Calculated properties

Crystal & Symmetry & Case & Theory & Result \\
\hline
tetragonal CuPd$_{8}$ & I4/mmm, tetragonal & (110) surface plane, 11.5 Å thick film & LDA & density of states within about 0.2 eV of the Fermi level 1.716 states/eV per atom \\
hexagonal Ta$_{4}$AgS$_{8}$ & P6$_{3}$/mmc, hexagonal & - & r²SCAN & resistivity times mean free path along worst axis 215 ×10⁻¹⁶ Ω m² \\
NiInPaS3 & Cmcm & - & r2SCAN shifted to the HSE06 gap & computed onset above band gap 0.19 eV; onset of direct absorption at 10 per μm 1.71 eV; direct absorption at 589 nm 27 per μm; efficiency of an ideal solar cell 0.5 μm thick by direct absorption 28.1 % \\
rhombohedral Bi$_{2}$Sb$_{2}$Te & R$\bar{3}$m, rhombohedral & - & r2SCAN+rVV10, from the Fermi surface & mean plasma frequency 8.76 eV \\
RbYSeTe & R3m & - & r²SCAN & formation energy -1.85 eV/atom \\
cubic PtNiScY & F$\bar{4}$3m, cubic & - & r²SCAN & mean Bader charge (Y) 1.65 e; mean Bader charge (Sc) 1.58 e; mean Bader charge (Ni) -1.11 e; mean Bader charge (Pt) -2.12 e \\
HgCdSeS & I212121 & - & G0W0 with spin-orbit coupling & computed band gap 0.76 eV \\
orthorhombic TlNi$_{2}$Y & Pmma, orthorhombic & - & r²SCAN & nearest neighbours (Ni–Ni) 2.47 Å; nearest neighbours (Y–Ni) 2.64 Å; nearest neighbours (Ni–Tl) 2.66 Å \\
orthorhombic Y$_{2}$S$_{2}$Se & Immm, orthorhombic & - & r²SCAN & lowest optical phonon at the zone centre (negative if imaginary) 65.22 cm⁻¹ \\
C12H10O2 & P21/c & - & r2SCAN+rVV10 & distance to the next valence band 0.09 eV \\
hexagonal Ti$_{2}$ScB$_{6}$ & P6/mmm, hexagonal & - & r²SCAN & density 4.220 g/cm³; mean distance to the nearest neighbour 1.981 Å; lattice constant a 5.295 Å; lattice constant c 6.662 Å; mean distance from the Ti site to its 12 nearest neighbours 2.405 Å \\
monoclinic TiTeSe$_{4}$ & C2/m, monoclinic & - & r2SCAN+rVV10 & mean Bader basin volume (Ti) 9.9 Å³; mean Bader basin volume (Te) 21.1 Å³; mean Bader basin volume (Se) 30.0 Å³ \\
monoclinic Sb$_{2}$(SO$_{4}$)$_{3}$ (antimonous sulfate) & P2$_{1}$/c, monoclinic & N$_{O}$ center, 4e (0.16, 0.56, 0.4), under optimal growth conditions for forming this defect & r2SCAN with HSE06 band edges & formation energy with Fermi level in mid gap 2.17 eV \\
monoclinic CrFeO$_{4}$F & C2/c, monoclinic & - & r2SCAN + spin-orbit coupling & magnetic anisotropy constant 0.044 MJ/m³; magnetic anisotropy energy 0.026 meV per magnetic atom \\
monoclinic TaAgCa$_{2}$O$_{6}$ & P2$_{1}$/m, monoclinic & - & r²SCAN & electron effective mass 1.70 m_e \\
Eu2BiSb2 & Immm & - & HSE06 & formation energy -0.89 eV/atom \\